DFT results

According to r2SCAN+U, Mo3Mg2O8 in P63mc has a constant-volume heat capacity (Cv, 50 K) of 16 J/(mol K), a constant-volume heat capacity (Cv, 100 K) of 65 J/(mol K), a constant-volume heat capacity (Cv, 200 K) of 169 J/(mol K) and a constant-volume heat capacity (Cv, 298 K) of 231 J/(mol K).
According to r²SCAN, Al2Mn5B2 in Cmce has a distance to the convex hull of 108 meV per atom, a cohesion energy of 4.22 eV per atom, an electronic density of states at the Fermi level N(EF) of 0.38 per eV per atom, a bare Sommerfeld coefficient of 8.01 mJ/(mol K²) and a mass per unit volume of 5.67 g/cc.
At the r2SCAN+rVV10 level, Ge42Sb23Se35 glass (remark: a learned potential made the glass) shows a S_vib at T = 300 K of 4.88 k_B per atom and a ZPE of 25.8 meV per atom.
At the r2SCAN, quasi-harmonic to first order, at constant pressure, with the electrons' part, if any level, Co2ZrAl in Fm-3m shows a CP (r²SCAN, T = 300 K) of 92.4 J/(mol K).
At the PBEsol+DMFT level, Mn5B2 in C2/c (+3% axial strain in the [010] direction) shows a Sommerfeld coefficient γ of 37.611 mJ/(mol K²).
At the r2SCAN+rVV10 level, B40C26N29H5 glass (at.%, mass density 2.965 g cm⁻³) (remark: a learned potential made the glass; the glass is under strong stress) shows a S_vib at T = 300 K of 0.607 k_B per atom and a ZPE of 160 meV per atom.
At the r2SCAN+rVV10 level, Ga26Sb20Te54 glass (remark: a learned potential made the glass) shows a S_vib at T = 300 K of 5.51 k_B per atom and a ZPE of 20.7 meV per atom.
At the r²SCAN level, TaCaSr2O6 in C2/m shows a distance to the convex hull of 102 meV per atom, a cohesion energy of 6.10 eV per atom, an electronic density of states at the Fermi level N(EF) of 0.61 per eV per atom, a bare Sommerfeld coefficient of 14.4 mJ/(mol K²), a mass per unit volume of 5.67 g/cc and a SOC-corrected formation energy of -3.037 eV per atom.
At the r²SCAN level, AlTi3C in Pm-3m shows an average linear CTE at 300 K of 6.262 ppm/K, a macroscopic Grüneisen parameter at 300 K of 1.281, a Cp at 300 K of 104.35 J/(mol K) and an entropy at 298.15 K of 108.35 J/(mol K).
At the r²SCAN level, Sr2LaAu6 in P6/mmm shows a distance to the convex hull of 14 meV per atom, a cohesion energy of 3.93 eV per atom, an electronic density of states at the Fermi level N(EF) of 0.47 per eV per atom, a bare Sommerfeld coefficient of 9.99 mJ/(mol K²), a mass per unit volume of 11.05 g/cc and a SOC-corrected formation energy of -0.807 eV per atom.
At the r²SCAN level, Ba2SnGe3 in Fmmm shows a distance to the convex hull of 103 meV per atom, a cohesion energy of 3.71 eV per atom, an electronic density of states at the Fermi level N(EF) of 0.43 per eV per atom, a bare Sommerfeld coefficient of 6.12 mJ/(mol K²), a mass per unit volume of 5.50 g/cc and a SOC-corrected formation energy of -0.546 eV per atom.
At the r²SCAN level, In2Mg6N in Fm-3m shows a vib. entropy (50 K) of 25.2 J/(mol K), a vib. entropy (100 K) of 84.6 J/(mol K), a vib. entropy (200 K) of 192.6 J/(mol K), a vib. entropy (298 K) of 270.0 J/(mol K), a vib. entropy (600 K) of 418.5 J/(mol K) and a vib. entropy (1000 K) of 531.9 J/(mol K).
According to r²SCAN, ZnCuIr2 in C2/m has a distance to the convex hull of 56 meV per atom, a cohesion energy of 4.97 eV per atom, an electronic density of states at the Fermi level N(EF) of 0.86 per eV per atom, a bare Sommerfeld coefficient of 8.08 mJ/(mol K²), a mass per unit volume of 15.82 g/cc and a SOC-corrected formation energy of -0.084 eV per atom.
According to r²SCAN, ZnCdMg2O4 in I-42m has a vib. entropy (50 K) of 12.8 J/(mol K), a vib. entropy (100 K) of 41.6 J/(mol K), a vib. entropy (200 K) of 104.0 J/(mol K), a vib. entropy (298 K) of 160.0 J/(mol K), a vib. entropy (600 K) of 280.8 J/(mol K) and a vib. entropy (1000 K) of 378.4 J/(mol K).
At the r²SCAN level, AgZn2 in Fd-3m shows a distance to the convex hull of 0.0 meV per atom, a cohesion energy of 1.99 eV per atom, an electronic density of states at the Fermi level N(EF) of 0.18 per eV per atom, a bare Sommerfeld coefficient of 1.23 mJ/(mol K²) and a mass per unit volume of 8.82 g/cc.
According to r²SCAN, Sn3La9C2 in P-3m1 has a distance to the convex hull of 0.0 meV per atom, a cohesion energy of 4.92 eV per atom, an electronic density of states at the Fermi level N(EF) of 0.76 per eV per atom, a bare Sommerfeld coefficient of 25.2 mJ/(mol K²), a mass per unit volume of 6.58 g/cc and a SOC-corrected formation energy of -0.605 eV per atom.
At the PBEsol+DMFT level, AuCuNi4 in P-3m1 ((1,1) superlattice) shows a Sommerfeld coefficient γ of 102.36 mJ/(mol K²).
At the r²SCAN level, ZnPd6Mn3 in P-1 shows a distance to the convex hull of 23 meV per atom, a cohesion energy of 4.07 eV per atom, an electronic density of states at the Fermi level N(EF) of 0.33 per eV per atom, a bare Sommerfeld coefficient of 7.7 mJ/(mol K²) and a mass per unit volume of 9.82 g/cc.
At the r²SCAN level, Sn3NiMg in Cmmm shows a distance to the convex hull of 171 meV per atom, a cohesion energy of 3.22 eV per atom, an electronic density of states at the Fermi level N(EF) of 0.33 per eV per atom, a bare Sommerfeld coefficient of 3.85 mJ/(mol K²), a mass per unit volume of 6.30 g/cc and a SOC-corrected formation energy of 0.008 eV per atom.
According to r2SCAN+rVV10, Ge30Te40Se30 glass (remark: a learned potential made the glass) has a S_vib at T = 300 K of 5.32 k_B per atom and a ZPE of 23.7 meV per atom.
According to r2SCAN+rVV10, Cs3Pb2CuCl9 in P-3m1 has a distance to the convex hull of 24 meV per atom, a cohesion energy of 3.33 eV per atom, an electronic density of states at the Fermi level N(EF) of 0.13 per eV per atom, a bare Sommerfeld coefficient of 4.8 mJ/(mol K²), a mass per unit volume of 4.35 g/cc and a SOC-corrected formation energy of -1.658 eV per atom.
At the r2SCAN, quasi-harmonic to first order, at constant pressure, with the electrons' part, if any level, Cu4Cd2Zn in R-3 shows a CP (r²SCAN, T = 300 K) of 177.1 J/(mol K).
At the r²SCAN level, AgCu3Pd3 in P63/m shows a distance to the convex hull of 71 meV per atom, a cohesion energy of 3.88 eV per atom, an electronic density of states at the Fermi level N(EF) of 0.47 per eV per atom, a bare Sommerfeld coefficient of 7.70 mJ/(mol K²) and a mass per unit volume of 10.57 g/cc.
According to r²SCAN, Fe70Co20B10 glass (remark: a learned potential made the glass; some cells are partly ordered) has a S_vib at T = 300 K of 3.32 k_B per atom and a ZPE of 42.0 meV per atom.
According to r²SCAN, Zn7PdBa2 in P-4m2 has a distance to the convex hull of 74 meV per atom, a cohesion energy of 2.12 eV per atom, an electronic density of states at the Fermi level N(EF) of 0.59 per eV per atom, a bare Sommerfeld coefficient of 13.9 mJ/(mol K²) and a mass per unit volume of 6.43 g/cc.
According to PBEsol+DMFT, Zn4NbMn in F-43m has a Sommerfeld coefficient γ of 6.390 mJ/(mol K²).
According to r²SCAN, CrFe2Ir9 in P4/mmm has a distance to the convex hull of 24 meV per atom, a cohesion energy of 6.55 eV per atom, an electronic density of states at the Fermi level N(EF) of 0.85 per eV per atom, a bare Sommerfeld coefficient of 24.1 mJ/(mol K²), a mass per unit volume of 19 g/cc and a SOC-corrected formation energy of -0.140 eV per atom.
At the PBEsol+DMFT level, the (10-10) surface of Ti6Pb2O in P-3m1 (10.3 Å film) shows a Sommerfeld coefficient γ of 32.553 mJ/(mol K²).
According to r²SCAN, PtAl with Cu on 6 of 12 Pt sites (remark: it fails the test of stability) has a volume change on formation from the elements of -4.41 %, a ΔHf of -0.683 eV/atom and a ΔE vs. competing phases of 0.082 eV/atom.
According to r²SCAN, WNiPt3 in C2/c has a distance to the convex hull of 30 meV per atom, a cohesion energy of 6.17 eV per atom, an electronic density of states at the Fermi level N(EF) of 0.78 per eV per atom, a bare Sommerfeld coefficient of 9.15 mJ/(mol K²), a mass per unit volume of 19.12 g/cc and a SOC-corrected formation energy of -0.220 eV per atom.
According to r2SCAN+U, Cs2VF6 in Cmcm has a constant-volume heat capacity (Cv, 50 K) of 76.5 J/(mol K), a constant-volume heat capacity (Cv, 100 K) of 125.1 J/(mol K), a constant-volume heat capacity (Cv, 200 K) of 172.8 J/(mol K), a constant-volume heat capacity (Cv, 298 K) of 194.4 J/(mol K), a constant-volume heat capacity (Cv, 600 K) of 216.0 J/(mol K) and a constant-volume heat capacity (Cv, 1000 K) of 221.4 J/(mol K).
According to r2SCAN+rVV10, SnSb4Te7 in P-3m1 has a constant-volume heat capacity (Cv, 50 K) of 184 J/(mol K), a constant-volume heat capacity (Cv, 100 K) of 260 J/(mol K), a constant-volume heat capacity (Cv, 200 K) of 289 J/(mol K), a constant-volume heat capacity (Cv, 298 K) of 294 J/(mol K), a constant-volume heat capacity (Cv, 600 K) of 298 J/(mol K) and a constant-volume heat capacity (Cv, 1000 K) of 299 J/(mol K).